TiV2WN4 in P3m1, lattice fixed to that of TiTa2WN4 / DFT-PBEsol (remark: doubtful) / basal-plane resistivity due to electron-phonon scattering at room temperature: 37.13 micro-ohm cm / phonon-limited resistivity along the c axis at room temperature: 3143 micro-ohm cm / dimensionless electron–phonon coupling λel-ph: 0.182 / 300 K electron mean free path: 6.367 nm